First-principles data

smithsonite (ZnCO3); DFT-r2SCAN; volume of the unit cell (hexagonal axes, Z = 6): 280.2 Å³; volume per atom: 9.340 Å³
IrPd3 [Pm-3m]; rMS-RPBEl; volume of the unit cell: 57.86 Å³; number of atoms in the cell: 4; volume per atom: 14.47 Å³
NbRu2Cu [Fm-3m]; PET-MAD-S 1.6 (machine-learned potential); volume of the unit cell (16 atoms): 225.2 Å³; volume per atom: 14.07 Å³
Cu2MnPtS4 [I-42m]; MACE-MPA-0 (machine-learned potential); volume of the unit cell: 298.4 Å³; number of atoms in the cell: 16
MnSc5Nb6O24 [P-1]; DFT-r2SCAN; volume of the unit cell: 829.4 Å³; number of atoms in the cell: 72
Cs2ZnGe3Se8 [P2_12_12_1]; rVV10; volume of the unit cell: 1712 Å³; number of atoms in the cell: 56
PbCaZr2O6 [I-42m]; DFT (LDA); volume of the unit cell: 262.6 Å³; number of atoms in the cell: 20
Be3HgO4 [I-42m]; r2SCAN+rVV10; volume of the unit cell (Z = 2): 142.6 Å³
HfTiTaN3 [P3m1]; DFT (LDA); volume of the unit cell (6 atoms): 61.09 Å³
PbScF7 [Imma]; DFT-r2SCAN; volume of the unit cell (36 atoms): 631.4 Å³
Zr3PdZn2 [P4/mmm]; DFT-r2SCAN; volume of the unit cell: 110.4 Å³; number of formula units Z: 1; volume per atom: 18.40 Å³
IrNi3Si4 [Cc]; DFT-r2SCAN; volume of the unit cell (32 atoms): 403.0 Å³; volume per atom: 12.59 Å³